Calculated properties

Task: estimate the optB86b-vdW result for Sb2Sn2Te5 in P-3m1.
Answer: ρ_calc 6.38 g/cm^3 and energy above the lowest-energy combination of other phases 2 meV per atom

Q: What does DFT (r2SCAN) give for LiPbSr in P-6m2?
A: The ρ_calc is 5.67 g/cm^3, the cohesive energy E_c is 2.65 eV atom⁻¹ and the density of states at the Fermi energy is 0.238 per eV per atom.